Bi2HgO4 (C2/m, no. 12)
functional: r2SCAN+rVV10
electron affinity EEA of the free-standing monolayer: 2.63 eV
monolayer thickness t (top to bottom atomic plane): 3.15 Å
center-to-center distance between adjacent layers in the bulk: 5.17 Å
closest atomic contact between neighboring layers: 2.75 Å

Pb2Bi2Se2S3 (P-3m1, no. 164)
functional: r2SCAN+rVV10
electron affinity EEA of the free-standing monolayer: 4.96 eV
monolayer thickness t (top to bottom atomic plane): 13.73 Å
layer strain upon isolation from the bulk: -0.2 %
center-to-center distance between adjacent layers in the bulk: 16.52 Å
closest atomic contact between neighboring layers: 3.70 Å

YBr2Cl (C2/m, no. 12)
functional: r2SCAN+rVV10
electron affinity EEA of the free-standing monolayer: 3.30 eV
monolayer thickness t (top to bottom atomic plane): 3.21 Å
center-to-center distance between adjacent layers in the bulk: 6.30 Å
closest atomic contact between neighboring layers: 3.87 Å